wurtzite aluminium antimonide (space group P63mc) was studied in DFT-PBEsol, where its unit cell volume (4 atoms) equals 117.3 Å³. Within DFT-PBEsol, Mg8Cu5AuGe2 (space group C2/m) is found to have a unit cell volume of 516.9 Å³ and a number of atoms in the cell of 32. BaAs3 (space group C2/m) was studied in HISS+SOC, where its unit cell volume equals 442.7 Å³, its number of atoms in the cell equals 16 and its volume per atom equals 27.67 Å³. alpha-elemental iron was studied in DFT-PBE, where its unit cell volume (2 atoms) equals 22.89 Å³.